## Ta2MoCo (Fm-3m)
r2SCAN meta-GGA results
mean Bader basin volume (Ta): 15.0 Å³
mean Bader basin volume (Mo): 18.2 Å³
mean Bader basin volume (Co): 14.2 Å³

## monoclinic Ag5TeO4 (C2/m, #12)
r2SCAN meta-GGA results
mean Bader basin volume (Ag): 18.0 Å³
mean Bader basin volume (Te): 9.2 Å³
mean Bader basin volume (O): 12.0 Å³

## cubic Fr2RbCrF6 (Fm-3m, #225)
r²SCAN+U results
mean Bader basin volume (Fr): 38.1 Å³
mean Bader basin volume (Rb): 23.5 Å³
mean Bader basin volume (Cr): 7.5 Å³
mean Bader basin volume (F): 15.2 Å³

## orthorhombic Ti4V3Ni5 (Amm2, #38)
r2SCAN meta-GGA results
mean Bader basin volume (Ti): 11.0 Å³
mean Bader basin volume (V): 12.8 Å³
mean Bader basin volume (Ni): 15.2 Å³

## AgZn2MnSe4 (I-42m)
r2SCAN meta-GGA results
mean Bader basin volume (Ag): 22.8 Å³
mean Bader basin volume (Zn): 14.7 Å³
mean Bader basin volume (Mn): 14.7 Å³
mean Bader basin volume (Se): 31.0 Å³

## TaCrP (Pnma)
r2SCAN meta-GGA results
mean Bader basin volume (Ta): 13.8 Å³
mean Bader basin volume (Cr): 10.2 Å³
mean Bader basin volume (P): 16.3 Å³

## orthorhombic Ni12SiB5 (Immm, #71)
r2SCAN meta-GGA results
mean Bader basin volume (Ni): 9.8 Å³
mean Bader basin volume (Si): 10.8 Å³
mean Bader basin volume (B): 6.8 Å³

## Nb15Mo (Cmmm)
r2SCAN meta-GGA results
mean Bader basin volume (Nb): 17.7 Å³
mean Bader basin volume (Mo): 19.7 Å³

## hexagonal AmPt6B2 (P6/mmm, #191)
r2SCAN meta-GGA results
mean Bader basin volume (Am): 19.9 Å³
mean Bader basin volume (Pt): 19.7 Å³
mean Bader basin volume (B): 5.8 Å³

## orthorhombic Ti5Bi (Cmmm, #65)
r2SCAN meta-GGA results
mean Bader basin volume (Ti): 15.7 Å³
mean Bader basin volume (Bi): 31.1 Å³

## C8H4O4Zn (P21/c)
r²SCAN+rVV10 results
mean Bader basin volume (Zn): 10.6 Å³
mean Bader basin volume (H): 6.8 Å³
mean Bader basin volume (C): 9.2 Å³
mean Bader basin volume (O): 15.8 Å³

## cubic LiScNiGe (F-43m, #216)
r2SCAN meta-GGA results
mean Bader basin volume (Li): 3.1 Å³
mean Bader basin volume (Sc): 11.1 Å³
mean Bader basin volume (Ni): 17.2 Å³
mean Bader basin volume (Ge): 23.0 Å³

## Ta5Cu4Ge4 (I4/m)
r2SCAN meta-GGA results
mean Bader basin volume (Ta): 15.6 Å³
mean Bader basin volume (Cu): 12.0 Å³
mean Bader basin volume (Ge): 16.7 Å³

## SrGaGe (Imm2)
r2SCAN meta-GGA results
mean Bader basin volume (Sr): 20.4 Å³
mean Bader basin volume (Ga): 24.3 Å³
mean Bader basin volume (Ge): 29.9 Å³

## orthorhombic CsCaScF6 (Imma, #74)
r2SCAN meta-GGA results
mean Bader basin volume (Cs): 42.8 Å³
mean Bader basin volume (Ca): 11.7 Å³
mean Bader basin volume (Sc): 8.0 Å³
mean Bader basin volume (F): 17.9 Å³

## monoclinic La3Au2In4 (C2/m, #12)
r2SCAN meta-GGA results
mean Bader basin volume (La): 24.0 Å³
mean Bader basin volume (Au): 30.7 Å³
mean Bader basin volume (In): 27.1 Å³

## orthorhombic CuGaSeS (I212121, #24)
r2SCAN meta-GGA results
mean Bader basin volume (Cu): 14.4 Å³
mean Bader basin volume (Ga): 13.6 Å³
mean Bader basin volume (Se): 27.9 Å³
mean Bader basin volume (S): 24.6 Å³

## tetragonal Tl3Cr2Cl7 (I4/mmm, #139)
r²SCAN+U+rVV10 results
mean Bader basin volume (Tl): 30.8 Å³
mean Bader basin volume (Cr): 10.7 Å³
mean Bader basin volume (Cl): 27.4 Å³

## tetragonal Ni2AgZn9 (P4/mmm, #123)
r2SCAN meta-GGA results
mean Bader basin volume (Ni): 13.1 Å³
mean Bader basin volume (Ag): 17.5 Å³
mean Bader basin volume (Zn): 12.9 Å³

## Rb2LiVO4 (Cmc21)
r2SCAN meta-GGA results
mean Bader basin volume (Rb): 25.7 Å³
mean Bader basin volume (Li): 3.0 Å³
mean Bader basin volume (V): 7.5 Å³
mean Bader basin volume (O): 18.2 Å³

## monoclinic V2MoTe6 (C2/m, #12)
r²SCAN+rVV10 results
mean Bader basin volume (V): 11.1 Å³
mean Bader basin volume (Mo): 16.3 Å³
mean Bader basin volume (Te): 32.4 Å³

## monoclinic Cs2Rb3KF6 (C2/m, #12)
r2SCAN meta-GGA results
mean Bader basin volume (Cs): 34.6 Å³
mean Bader basin volume (Rb): 26.7 Å³
mean Bader basin volume (K): 21.3 Å³
mean Bader basin volume (F): 18.5 Å³

## rhombohedral Y2Ni5Zn12 (R-3m, #166)
r2SCAN meta-GGA results
mean Bader basin volume (Y): 15.8 Å³
mean Bader basin volume (Ni): 13.2 Å³
mean Bader basin volume (Zn): 14.6 Å³

## BaYPd2As2 (P-3m1)
r2SCAN meta-GGA results
mean Bader basin volume (Ba): 26.7 Å³
mean Bader basin volume (Y): 15.2 Å³
mean Bader basin volume (Pd): 22.7 Å³
mean Bader basin volume (As): 25.4 Å³

## orthorhombic Zr2CuAg (Pmma, #51)
r2SCAN meta-GGA results
mean Bader basin volume (Zr): 17.9 Å³
mean Bader basin volume (Cu): 17.6 Å³
mean Bader basin volume (Ag): 20.4 Å³

## monoclinic Ba6Bi2PSe (P21/c, #14)
r²SCAN+rVV10 results
mean Bader basin volume (Ba): 34.8 Å³
mean Bader basin volume (Bi): 68.5 Å³
mean Bader basin volume (P): 42.7 Å³
mean Bader basin volume (Se): 43.0 Å³

## triclinic Li11Nb12O36 (P1, #1)
r2SCAN meta-GGA results
mean Bader basin volume (Li): 3.1 Å³
mean Bader basin volume (Nb): 9.1 Å³
mean Bader basin volume (O): 13.8 Å³

## triclinic Ta7Nb2Rh2 (P-1, #2)
r2SCAN meta-GGA results
mean Bader basin volume (Ta): 16.7 Å³
mean Bader basin volume (Nb): 15.9 Å³
mean Bader basin volume (Rh): 19.8 Å³

## monoclinic HfZr2Ni2Pd2P4 (Pm, #6)
r2SCAN meta-GGA results
mean Bader basin volume (Hf): 12.8 Å³
mean Bader basin volume (Zr): 13.2 Å³
mean Bader basin volume (Ni): 12.0 Å³
mean Bader basin volume (Pd): 17.5 Å³
mean Bader basin volume (P): 18.7 Å³

## triclinic MgMn4Si8O22 (P1, #1)
r²SCAN+U results
mean Bader basin volume (Mg): 5.2 Å³
mean Bader basin volume (Mn): 9.6 Å³
mean Bader basin volume (Si): 2.8 Å³
mean Bader basin volume (O): 15.6 Å³

## cubic Mn2Ir6B (Fm-3m, #225)
r2SCAN meta-GGA results
mean Bader basin volume (Mn): 9.7 Å³
mean Bader basin volume (Ir): 16.4 Å³
mean Bader basin volume (B): 4.8 Å³

## ZrPt4In (Cmcm)
r2SCAN meta-GGA results
mean Bader basin volume (Zr): 12.0 Å³
mean Bader basin volume (Pt): 19.3 Å³
mean Bader basin volume (In): 17.2 Å³